DFT results

| Formula | Space group | Functional | Result |
|---|---|---|---|
| hexagonal TiAg5 | P-62m | PET-OMAD-S (machine-learned potential) | unit-cell volume (Z = 1) 98.73 Å³ |
| trigonal Li2PbF6 | P-31m | optB86b-vdW | unit-cell volume 104.4 Å³; number of formula units Z 1 |